DFT results

Task: estimate the MS-PBEl result for Zn₄Al₃ [#176].
Answer: near-Fermi-level density of states (DOS, window half-width ≈ 0.4 eV) 0.349 states/eV per atom

Task: estimate the r2SCAN meta-GGA result for Mn₃Co [#139].
Answer: near-Fermi-level density of states (DOS, window half-width ≈ 0.4 eV) 1.273 states/eV per atom, spin polarization near the Fermi level -4.58 % and highest spin moment of any atom 3.050 μB

Q: What does r2SCAN+rVV10 with HSE06 band edges give for P incorporated on the S sublattice in boron disulfide [#14] (on the 4e position, fractional coordinates 0.39, 0.74, 0.78)?
A: The zero-phonon line energy E_ZPL for capture of a hole by the defect with charge -1 is 2.04 eV, the lattice relaxation energy for hole capture by the -1 charge state is 0.16 eV, the mean phonon energy of the q → q + 1 hole-capture transition with q = -1 is 84 meV, the lower-bound estimate of the Huang–Rhys parameter S for hole trapping in charge state -1 is 1.9, the classical barrier for nonradiative hole capture in charge state -1 is 5.61 eV and the photoluminescence peak energy for radiative recombination of a valence-band hole with the defect in charge state -1 is 1.88 eV.

Q: What does PET-OMat-S (machine-learned potential) give for ordered SnAs₀.₇₅P₀.₂₅ [#221]?
A: The bulk modulus K is 67 GPa.

Task: estimate the GGA-PBEsol result for Cr incorporated on the Fe sublattice (next to 2 Co, 4 Fe, 2 Ni and 4 Pt) in Fe₆Co₃Pt₄Ni₃ [#65] (1/12 substitution) (remark: doubtful).
Answer: substitution energy E_sub -0.11 eV

Task: estimate the r2SCAN+SOC result for electrons in TlAlSe2 [I4/mcm] (remark: The undoped crystal's own electrons and holes change the coefficient by 10 μV/K or more up to 10¹⁸ per cm³ at 900 K, and the second set's often at heavier doping and lower temperature too. Those values hang on the gap, and on giving electrons and holes the same relaxation time. r2SCAN usually makes a gap too narrow. HSE06 gives these bands a gap of 0.79 eV).
Answer: maximum S²σ/τ at 300 K 2.8 ×10¹⁰ W/(m K² s), maximum S²σ/τ at 600 K 10 ×10¹⁰ W/(m K² s) and maximum S²σ/τ at 900 K 21 ×10¹⁰ W/(m K² s)

Task: estimate the r2SCAN+rVV10 result for FrKTl₂Cl₈ [#82].
Answer: average volume per atom 33.1 Å³/atom

Q: What does r2SCAN+D4 give for ScBr [R-3m] (remark: the magnetic order is undecided)?
A: The maximum local magnetic moment is 0.42 μB, the saturation magnetisation μ_0M_s is 0.19 T, the magnitude of the spin polarization at the Fermi level is 71 % and the energy of the lowest non-ferromagnetic order relative to the ferromagnetic state is 1 meV per magnetic atom.

Q: What does HSE06 hybrid DFT give for TaZnSi₂ [#123]?
A: The near-Fermi-level density of states (DOS, window half-width ≈ 0.2 eV) is 0.500 states/eV per atom.

Q: What does r2SCAN meta-GGA give for Ca2BiIrO8 [Cmmm]?
A: The Bader partial charge averaged over Ca sites is 1.61 e, the Bader partial charge averaged over Bi sites is 2.50 e, the Bader partial charge averaged over Ir sites is 2.49 e and the Bader partial charge averaged over O sites is -1.03 e.

Q: What does r2SCAN meta-GGA give for Mg₄Pd₄Si₃ [#15]?
A: The calculated bandgap energy is 0.00 eV.

Q: What does r2SCAN+rVV10 give for Ag in an interstitial position in PbZn₅BeIn₈Se₂₀ [#82]?
A: The partial atomic volume of a single added Ag atom is 33.8 Å^3 and the change in total cell magnetisation on addition of one silver atom is 0.98 μB.